Simulation summary

Calculations on Ge2MgO8Sr3 (space group P-3m1, no. 164) with DFT (r2SCAN) yield a volume of the unit cell (14 atoms) of 189.4 Å³ and a volume per atom of 13.53 Å³.

With DFT-PBEsol, we obtain for ScTaZn4 (space group P63mc) a volume of the unit cell of 182.0 Å³, a number of atoms in the cell of 12 and a volume per atom of 15.17 Å³.

With DFT (r2SCAN), we obtain for BeLiP (space group P4/nmm, no. 129) a volume of the unit cell of 78.18 Å³ and a number of atoms in the cell of 6.

With DFT-PBE, we obtain for C2CrTm2 (space group Pnma, no. 62) a volume of the unit cell of 305.6 Å³ and a number of atoms in the cell of 20.

Calculations on AlC4Cs2InO12 (space group P-1, no. 2) with rMS-RPBEl yield a volume of the unit cell of 302.4 Å³ and a number of atoms in the cell of 20.

With EAM (force field), we obtain for AuFe4Ta (space group F-43m, no. 216) a volume of the unit cell of 315.1 Å³, a number of formula units Z of 4 and a volume per atom of 13.13 Å³.

Calculations on Si2GeS6 (space group C2) with DFT-PBEsol yield a volume of the unit cell of 387.3 Å³ and a number of formula units Z of 2.

Calculations on Ir10TaV (space group C2/m, no. 12) with mBEEF yield a volume of the unit cell of 330.3 Å³ and a number of atoms in the cell of 24.